We ran r2SCAN+rVV10 on a film of MgF₂(110) on δ-NbN(100) (remark: an idealized interface; this method failed its lab check) and found that its inverse interface capacitance with relaxed ions is -3.9 m²/F and its added equivalent oxide thickness with relaxed ions is -1.3 Å.

When C2/c Nb2O5(100) on Fm-3m Pt(111) is calculated with r2SCAN+rVV10 (remark: it rests on a soft mode; an idealized interface; this method failed its lab check), the inverse interface capacitance with relaxed ions is -1.7 m²/F and the added equivalent oxide thickness with relaxed ions is -0.6 Å.